With MACE-MPA-0 (machine-learned potential), we obtain for fluorite TiO2 (Fm-3m) a cell volume of 112.8 Å³ and a number of atoms in the cell of 12.

With PET-OMAD-S (machine-learned potential), we obtain for WV6 (R-3) a cell volume (hexagonal axes, 21 atoms) of 280.8 Å³.

Calculations on MnYCsCl6 (P-31m) with r²SCAN yield a cell volume (Z = 2) of 561.3 Å³.

Calculations on MgIn2Se2Te2 (P1) with r²SCAN yield a cell volume (Z = 1) of 227.7 Å³ and a volume per atom of 32.53 Å³.